Simulation summary

CoPt3O6 in Cmmm, temperature: 300, mass of: O, mass: 64.0 by Boltzmann equation in r2SCAN, with O's mass set to 64 (remark: without scattering by spins) → r2SCAN Boltzmann-transport lattice thermal conductivity κ_lat at 300 K, averaged over x, y and z, with the mass of one element artificially changed 16.75 W m-1 K-1, phonon thermal conductivity κ_ph in the highest-κ direction at 300 K, from the Boltzmann equation with r2SCAN and a modified mass for one element 22.27 W m-1 K-1, r2SCAN BTE phonon thermal conductivity κ_ph in the direction of poorest heat conduction at 300 K, with one element assigned a different mass 12.22 W m-1 K-1, κ_lat anisotropy ratio (max/min) at 300 K from the r2SCAN phonon BTE with mass substitution on a single element 1.82, isotopically pure average lattice thermal conductivity at 300 K (r2SCAN, BTE, one element's mass changed) 16.84 W m-1 K-1, lattice thermal conductivity along the a axis at 300 K from the Boltzmann transport equation in r2SCAN with the atomic mass of one element changed 15.74 W m-1 K-1